Computed values

Q: What does DFT (r2SCAN) give for the (001) surface of CuCrZrS4 [Imma] (ending in 2 S over 2 Zr, from the bulk band edges)?
A: The CBM depth below vacuum is 5.07 eV.

Q: What does hybrid DFT (HSE06) give for a (110) slab of zirconium germanate [I41/a] (O-terminated, with O and ZrGe beneath, from the bulk band edges)?
A: The CBM depth below vacuum is 2.85 eV.

Task: estimate the HISS+SOC result for the (001) surface of BeTlBr3 [C2/m] (10.8 Å film).
Answer: CBM depth below vacuum 2.98 eV

Q: What does hybrid DFT (HSE06) give for a (01-1) slab of In4Sn3O12 [P1] (O-terminated, with O, 2 O and O beneath, from the bulk band edges)?
A: The CBM depth below vacuum is 5.14 eV.

Task: estimate the DFT (PBEsol) result for the (001) surface of BaCu2HfSe4 [I222] (4.2 Å film).
Answer: CBM depth below vacuum 3.23 eV

Q: What does hybrid DFT (HSE06) give for a (21-30) slab of ScGaO3 [P63cm] (terminated by Ga0.5O (out of ScGaO3), with half a layer of O, ScGa0.5O (out of ScGaO), half a layer of O and ScGaO3 beneath, from the bulk band edges)?
A: The CBM depth below vacuum is 2.29 eV.

Q: What does DFT (PBEsol) give for a (001) slab of CaLaCuTe3 [P21/m] (d_slab = 9.6 Å)?
A: The CBM depth below vacuum is 3.83 eV.

Q: What does r2SCAN+rVV10 give for a (0001) slab of ordered W0.75Mo0.25Se2 [P-6m2] (Se-terminated, with W, Se, Se and Mo beneath, from the bulk band edges)?
A: The CBM depth below vacuum is 4.01 eV.

Q: What does DFT (r2SCAN) give for a (11-1) slab of Sr5Ge2N6 [C2/c] (Sr-terminated, with N beneath, from the bulk band edges)?
A: The CBM depth below vacuum is 0.59 eV.

Task: estimate the HISS result for a (100) film of AgBS2 (ca. 13 Å thick, in the ordered crystal's own setting).
Answer: CBM depth below vacuum 3.99 eV

Task: estimate the DFT (r2SCAN) result for the (001) surface of La2O2(O2) [C2/m] (ending in O over La, from the bulk band edges).
Answer: CBM depth below vacuum 1.34 eV

Task: estimate the DFT (r2SCAN) result for a (001) slab of InGaTe3 [P21/c] (d_slab = 22.1 Å).
Answer: CBM depth below vacuum 4.31 eV

Q: What does DFT (r2SCAN) give for a (001) slab of Sr4ZrTi3O12 [P4/mmm] (ZrO2-terminated, with SrO beneath, from the bulk band edges)?
A: The CBM depth below vacuum is 2.77 eV.

Task: estimate the hybrid DFT (HSE06) result for a (001) slab of Cr2Te4O11 [P21/c] (O-terminated, with O and Te beneath, from the bulk band edges).
Answer: CBM depth below vacuum 3.08 eV

Task: estimate the hybrid DFT (HSE06) result for the (01-12) surface of delafossite CuScO2 [R-3m] (ending in O over CuSc, from the bulk band edges).
Answer: CBM depth below vacuum 1.90 eV

Task: estimate the hybrid DFT (HSE06) result for a (110) slab of C15H16AgN3O3S [P-1] (terminated by 2 H (out of C2H5S), with half a layer of C, C2H3S (out of C2H5S) and C3H beneath, from the bulk band edges).
Answer: CBM depth below vacuum 1.90 eV